Computed values

RbMgUBr6 (P-31c) by r2SCAN+U shifted to the HSE06 gap -> onset of direct absorption at 1 per μm 3.03 eV, calculated onset above band gap 0.00 eV, onset of direct absorption at 10 per μm 3.60 eV, direct absorption at 589 nm 0.00 per μm, efficiency of an ideal solar cell 0.5 μm thick by direct absorption 3.9 %
triclinic FrCuFeF6 (P1, no. 1) by r2SCAN+U shifted to the HSE06 gap -> onset of direct absorption at 1 per μm 3.86 eV, calculated onset above band gap 0.00 eV, onset of direct absorption at 10 per μm 4.95 eV, direct absorption at 589 nm 0.00 per μm, efficiency of an ideal solar cell 0.5 μm thick by direct absorption 0.1 %